DFT results

At the r2SCAN+U level, ZnV2O10P2 (#43) shows a bandgap pressure coefficient α_P of -3.6 meV/GPa, a computed volume deformation potential of the band gap a_V of 0.47 eV, a computed change in the smallest direct energy gap per unit volumetric strain of 0.46 eV, a log-log slope of magnetic moment versus volume of 0.29 and a bulk modulus of 129 GPa.
According to r2SCAN shifted to the HSE06 gap + spin-orbit coupling, GaInMgTe4 (#82) has an ordinary refractive index at 589 nm of 3.33 and a refractive index along the c axis at 589 nm of 3.29.
According to r2SCAN+rVV10, CdSbI (#11) has a valence band DOS mass of 1.2 m0, a valence band effective density of states N_v at 300 K of 3.2e+19 cm^-3 and an energy spacing of the two uppermost valence bands of 0.90 eV.
At the r2SCAN+rVV10 level, PdNiCo4Y6 (#139) (uniaxially strained by +2.4% along [100]) shows a DOS near E_F (about ±0.4 eV) of 0.471 states/eV per atom, a near-E_F spin polarization of 19.06 % and a highest spin moment of any atom of 1.383 μ_B.
According to r2SCAN+rVV10 with HSE06 band edges, a tetragonal LaCuOSe (102)/cubic ZnSe (100) stack has a hole barrier from LaCuOSe into ZnSe of 0.574 eV and an electron barrier from ZnSe into LaCuOSe of 0.856 eV.
At the r2SCAN+rVV10 and r2SCAN level, Bi2SrO4 (#12) shows an α_e of 1.75, a binding energy of the electron polaron of 93 meV, a polaron effective mass m*_p (electron) of 0.70 m0 and an average LO phonon energy of 53 meV.
According to r²SCAN, Pt5Ir (#12) has a 5d-projected local density of states at the Fermi level per eV per iridium atom of 2.04 and a 5d-projected local density of states at the Fermi level per eV per platinum atom of 1.36.
According to MACE-MPA-0 (machine-learned potential), ordered CdS0.25Se0.5Te0.25 (#123) (at 1.5 GPa) has a cell volume per atom of 23.8 Å³ per atom.